DFT results

Q: What does DFT-HSE06 give for Sn2IF3 (No. 20)?
A: The smallest HSE06 direct gap between the first and second conduction bands near the band edge (up to 5 eV) is 0.08 eV.

Task: estimate the DFT-HSE06 result for ZnMoN2 (No. 194) (carriers: electrons).
Answer: smallest HSE06 direct gap between the first and second conduction bands near the band edge (up to 5 eV) 1.04 eV

Q: What does DFT-HSE06 give for ordered Mg0.25Cd0.25Zn0.5Te (No. 160) (carriers: both)?
A: The smallest HSE06 direct gap between the first and second conduction bands near the band edge (up to 5 eV) is 0.60 eV, the HSE06 hole effective mass along the lightest direction is 0.28 mₑ, the maximum effective mass of holes over all directions with the HSE06 hybrid functional is 15.7 mₑ, the assured HSE06 hole DOS effective mass is 0.61 mₑ, the hole Fermi surface complexity factor (HSE06) is 1.8 and the assured hole Fermi surface complexity factor (HSE06) is 1.8.

Task: estimate the DFT-HSE06 result for Ba2As2O7 (barium pyroarsenate) (No. 2).
Answer: smallest HSE06 direct gap between the first and second conduction bands near the band edge (up to 5 eV) 0.80 eV

Q: What does DFT-HSE06 give for HgGa4Sb4Te (R3m)?
A: The smallest HSE06 direct gap between the first and second conduction bands near the band edge (up to 5 eV) is 0.20 eV.

Q: What does DFT-HSE06 give for ZnAl2SnP4 (No. 121)?
A: The smallest HSE06 direct gap between the first and second conduction bands near the band edge (up to 5 eV) is 0.09 eV.